DFT results

When ordered Zr2Sn0.5Ge0.5C (space group #187) is calculated with r²SCAN, the N(E_F) with SOC is 0.31 per eV per atom.
We ran r²SCAN on BCa2Pt6Si (space group #166) and found that its N(E_F) with SOC is 0.23 per eV per atom and its binding energy per atom relative to free atoms (SOC included) is 5.42 eV atom⁻¹.